First-principles data

NaNiO2 [P21/c] was studied in DFT (LDA) (remark: other calculations of this phase find no net moment), where its total spin moment equals 1.00 μB/formula unit.

CsPO3 [Pbcm] was studied in r2SCAN+rVV10, where its total spin moment equals 0.00 μB/formula unit.

Within DFT-PBEsol, tetragonal Sr3Ru2O7 is found to have a total spin moment of 3.43 μB/formula unit.

Within DFT (r2SCAN), Pd6CuCd5 [Immm, orthorhombic] is found to have a total spin moment of 0.00 μB/formula unit.

Within DFT (r2SCAN), MoAl9 [P63/m] is found to have a total spin moment of 0.00 μB/formula unit.

KHf4Cu2Si4P2Se2F [I4/mmm, tetragonal] was studied in r2SCAN+rVV10, where its total spin moment equals 0.00 μB/formula unit.

CaMo2O2(PO4)2 [C2/c] was studied in r2SCAN+U, where its total spin moment equals 0.00 μB/formula unit.

Within r2SCAN+D4, Ge5H2I2 [P-3m1, trigonal] is found to have a total spin moment of 0.00 μB/formula unit.

Bi3MnFeSb3O14 [R-3m, rhombohedral] was studied in DFT (r2SCAN) (remark: not the ground state), where its total spin moment equals 9.00 μB/formula unit.

Within DFT (r2SCAN), K2ZnSiTe4 [I-42m, tetragonal] is found to have a total spin moment of 0.00 μB/formula unit.

Within PBEsol+SOC, Fe2IrAl3 [P4/mmm, tetragonal] (remark: other calculations of this phase find no net moment) is found to have a total spin moment of 1.09 μB/formula unit.

Ag4CoSc3O8 [R-3m, rhombohedral] was studied in r2SCAN+rVV10, where its total spin moment equals 0.00 μB/formula unit.

Within DFT (r2SCAN), Li3Cr2TiS6 [C2/m, monoclinic] is found to have a total spin moment of 0.00 μB/formula unit.

Within DFT-PBE, Mn4Ni3Sb4 [P-43m, cubic] is found to have a total spin moment of 15.80 μB/formula unit.

Within DFT (r2SCAN), BaIn2Te2Se2 [Cccm, orthorhombic] is found to have a total spin moment of 0.00 μB/formula unit.

Within r2SCAN+rVV10, Mn2RhGe [P4/mmm, tetragonal] (remark: other calculations of this phase find no net moment) is found to have a total spin moment of 7.52 μB/formula unit.

Within DFT (r2SCAN), Ni2ZnGe [P21, monoclinic] is found to have a total spin moment of 0.00 μB/formula unit.

Dy3Er3Pb2B2 [R-3m, rhombohedral] was studied in DFT (r2SCAN) (remark: 4f moments left out), where its total spin moment equals 0.00 μB/formula unit.

HfWTi2O8 [P-4m2, tetragonal] was studied in DFT-PBE (remark: another spin order may be lower), where its total spin moment equals 1.30 μB/formula unit.

La2Pt3MnSi4 [P-4m2, tetragonal] was studied in DFT-PBEsol (remark: other calculations of this phase find no net moment), where its total spin moment equals 2.58 μB/formula unit.

CuAuF5 [P-1, triclinic] was studied in DFT (r2SCAN), where its total spin moment equals 0.00 μB/formula unit.

Within DFT (r2SCAN), KNiPO4 [Pna21, orthorhombic] is found to have a total spin moment of 0.00 μB/formula unit.

VSnGe [P3112, trigonal] was studied in MS1 (remark: another spin order may be lower), where its total spin moment equals 0.96 μB/formula unit.

K2Au2SbTe [P-6m2, hexagonal] was studied in r2SCAN+rVV10, where its total spin moment equals 0.00 μB/formula unit.

Within DFT-PBE, GeS2 [P-3m1, trigonal] is found to have a total spin moment of 0.00 μB/formula unit.

Within r2SCAN+rVV10, LuYSb2 [R-3m] is found to have a total spin moment of 0.00 μB/formula unit.

LiV4S8 [P63/mmc, hexagonal] was studied in DFT-PBEsol, where its total spin moment equals 0.00 μB/formula unit.

Sr3CdO [P4/mmm, tetragonal] was studied in r2SCAN+rVV10, where its total spin moment equals 0.00 μB/formula unit.

Gd2Mn2Cl [P63/mmc, hexagonal] was studied in r2SCAN+rVV10, where its total spin moment equals 0.00 μB/formula unit.

Within DFT (r2SCAN), Mg2TaO4 [Cm] is found to have a total spin moment of 0.00 μB/formula unit.

Al2VO3(OH)3 [Pmn21] was studied in r2SCAN+U+rVV10, where its total spin moment equals 0.00 μB/formula unit.

RhCo3 [P-6m2] was studied in DFT-PBEsol, where its total spin moment equals 5.68 μB/formula unit.